Computed values

Crystal	Space group	Theory	Result
GeHf2O6	C222, #21	r²SCAN	conventional cell volume (Z = 2) 390.1 Å³
Ag4BaHf	Pmma, #51	r²SCAN	unit cell volume (Z = 8) 1187 Å³
O3RhSr	Pnma, #62	r²SCAN	unit cell volume (Z = 4) 242.6 Å³; volume per atom 12.13 Å³
GaAl4PAs4	Imm2	HSE06	unit cell volume 448.4 Å³; number of formula units Z 2
Ag2Bi2Na3Rb	Pm, #6	PET-OMat-S+D3(BJ) (machine-learned potential)	cell volume 235.0 Å³; number of atoms in the cell 8
PtSn4	Ccce, #68	MACE-MPA-0 (machine-learned potential)	cell volume V 490.3 Å³; number of atoms in the cell 20
platinum silicide	P4/nmm, #129	r²SCAN	unit-cell volume 58.09 Å³; number of formula units Z 2; volume per atom 14.52 Å³
As12Tc2W	C2/c, #15	r²SCAN	unit cell volume (Z = 4) 1118 Å³; volume per atom 18.64 Å³
Al2CuGaLa	I4mm, #107	HSE06	unit-cell volume 194.3 Å³; number of formula units Z 2
KBiTeSe	R3m	r²SCAN+rVV10	volume of the conventional unit cell (hexagonal axes) 397.0 Å³; number of formula units Z 3; volume per atom 33.08 Å³
AlS3Y4	I4/mmm, #139	PET-OMat-S (machine-learned potential)	unit-cell volume (Z = 2) 362.5 Å³; volume per atom 22.66 Å³
Cu4MgP2	P42/mnm, #136	r²SCAN	unit cell volume 189.4 Å³; number of formula units Z 2
Ba4BrSbTe2	I4/mmm, #139	MACE-MPA-0 (machine-learned potential)	unit cell volume 700.9 Å³; number of atoms in the cell 16; volume per atom 43.81 Å³
MgO6PbTi2	Pmm2, #25	r²SCAN	unit cell volume 128.8 Å³; number of formula units Z 1; volume per atom 12.88 Å³
La2CCl2	P-3m1	LDA+U	volume of the conventional unit cell 123.0 Å³; number of atoms in the cell 5
La4Ir4NiPd	C2/m	PBEsol	unit cell volume 415.3 Å³; number of atoms in the cell 20
HfP5Ti3	Cm, #8	PET-MAD-S 1.6 (machine-learned potential)	unit cell volume 311.4 Å³; number of formula units Z 2; volume per atom 17.30 Å³
Ba3SrTa2O9	P-3m1	PET-OMat-S (machine-learned potential)	conventional cell volume 240.7 Å³; number of formula units Z 1; volume per atom 16.05 Å³
CdSi	Cmcm, #63	r²SCAN-L	cell volume V 181.6 Å³; number of formula units Z 4
Ge2Pd2Y	I4/mmm, #139	r²SCAN+rVV10	unit cell volume (10 atoms) 180.3 Å³
ClFO6Sc2Se2	Pm, #6	r²SCAN	conventional cell volume 200.8 Å³; number of atoms in the cell 12
Ni5PTl	P4/mmm, #123	PBEsol	volume of the unit cell (7 atoms) 86.00 Å³
lithium magnesium borate	P-1, #2	SevenNet-0 (machine-learned potential)	conventional cell volume 118.9 Å³; number of formula units Z 2
MgZn2S3	Cmc21	r²SCAN+rVV10	volume of the unit cell (24 atoms) 489.4 Å³; volume per atom 20.39 Å³